Calculated properties

Within DFT (r2SCAN), Y4Fe3IrSi4 (P-4m2) is found to have a spin contribution to the total magnetic moment with SOC of 0.71 μB per formula unit. AuAgPd4 (P2/c) was studied in DFT (r2SCAN), where its spin contribution to the total magnetic moment with SOC equals 0.00 μB per formula unit. SnMgSc6 (P4/mmm) was studied in DFT (r2SCAN), where its spin contribution to the total magnetic moment with SOC equals 4.27 μB per formula unit. SnV4SiC2 (P-6m2) was studied in DFT (r2SCAN), where its spin contribution to the total magnetic moment with SOC equals 0.63 μB per formula unit. Within DFT (r2SCAN), Y5Si2Bi (I4/mcm) is found to have a spin contribution to the total magnetic moment with SOC of 1.93 μB per formula unit. Np3ZnTl2O12 (P-1) was studied in r2SCAN+U, where its spin contribution to the total magnetic moment with SOC equals 0.94 μB per formula unit. AuAgPd14 (Amm2) was studied in DFT (r2SCAN), where its spin contribution to the total magnetic moment with SOC equals 4.64 μB per formula unit. Ru4Nb3Hf (Pmmm) was studied in DFT (r2SCAN), where its spin contribution to the total magnetic moment with SOC equals 1.26 μB per formula unit.